{"formula": "LaBi₅O₉", "sg": "Cm", "case": "holes", "xc": "HSE06+SOC", "maximum power factor per unit relaxation time (PF/τ) at 300 K [×10¹⁰ W/(m K² s)]": 10, "maximum power factor per unit relaxation time (PF/τ) at 600 K [×10¹⁰ W/(m K² s)]": 12, "maximum power factor per unit relaxation time (PF/τ) at 900 K [×10¹⁰ W/(m K² s)]": 12}
{"formula": "AuInBi", "sg": "P6₃mc", "xc": "DFT-PBEsol", "softest optical mode frequency at q = 0 (negative if unstable) [1/cm]": 28.52}